Calculated properties

Ga1 Ir3 Sc2 [P63/mmc] by r²SCAN → reflectance at 450 nm 56 %, reflectance at 550 nm 49 %, reflectance at 633 nm 52 %, reflectance at 650 nm 53 %
Ba2 Fe4 Nd2 O11 [Cmmm] by HSE (remark: 4f levels left out) → calculated band gap 3.35 eV
Ba3Zn3Ga2 [Cmcm] by r²SCAN → stiffness matrix element C11 55.2 GPa, stiffness matrix element C12 15.7 GPa, stiffness matrix element C13 24.1 GPa, stiffness matrix element C22 40.9 GPa, stiffness matrix element C23 17.3 GPa, stiffness matrix element C33 43.3 GPa
AgGaSe2 [P42/m] by SevenNet-0 (machine-learned potential) → compression modulus 6 GPa [expt.: AgGaSe2 (chalcopyrite, I-42d): bulk modulus 65 GPa]
N10 Ra1 Si7 [Pc] by r²SCAN → average net Bader charge per Ra atom 1.63 e, average net Bader charge per Si atom 3.20 e, average net Bader charge per N atom -2.40 e
Pd1 Si4 Ti2 Zr1 [Pm], +2.4% isotropic strain within the (010) plane by r²SCAN → mean atomic volume 16.0 Å³ per atom
Rb2 Sn1 Te4 Zn1 [I-42m], uniaxial [001] strain of -1.5%, laterally clamped by GLLB-SC → average electron effective mass 0.35 m_e
ordered GaSe0.75S1.25 [P1], -2.4% isotropic strain within the (001) plane by r²SCAN → lowest zone-center optical phonon frequency (negative if imaginary) 53.35 cm^-1, average high-frequency dielectric constant 6.337, direction-averaged n(0) 2.517
Nb1 Pt1 Ta1 [Fmm2] by r²SCAN → lightness (L*) 82, a* value -1, CIELAB b* 3, C*_ab 3
Ca10 In1 Nb5 O24 [P-1] by G0W0 with spin-orbit coupling → calculated band gap 5.29 eV
Cr1 Mo1 V2 [Immm] by DFT-LDA → electronic density of states near the Fermi level (within about 0.4 eV) 0.953 states/eV per atom
La4 N2 Se3 [C2/c], Br at the Se position (Br_Se), crystallographic site 8f, atomic coordinates (0.12, 0.13, 0.54) by HSE → donor level (+1/0) above E_v 2.35 eV, donor ionization energy (+1/0) 0.04 eV